Simulation summary

At the HISS level, La2IrPd [Amm2] shows a cell volume of 197.8 Å³ and a number of formula units Z of 2.
At the MACE-MPA-0 (machine-learned potential) level, tetragonal nickel diselenide [I4_1/amd, tetragonal] shows a unit cell volume of 490.7 Å³ and a number of formula units Z of 8.
At the DFT (r2SCAN) level, LiHg3S3I [R3m] shows a unit cell volume (hexagonal axes, 24 atoms) of 651.1 Å³ and a volume per atom of 27.13 Å³.
According to DFT (PBE), orthorhombic LiSi2Ti2 [Immm, orthorhombic] has a unit-cell volume of 147.7 Å³ and a number of atoms in the cell of 10.